When gallium monoxide (GaO) (space group Immm) (under 8 GPa pressure) is calculated with r2SCAN, the longest distance from O to its first shell of neighbours is 2.054 Å and the change in volume is -6.587 %. When β-tungsten(VI) oxide (space group Pbcn) (under 12 GPa pressure) is calculated with HSE06, the longest distance from O to its first shell of neighbours is 1.944 Å and the change in volume is -14.46 %.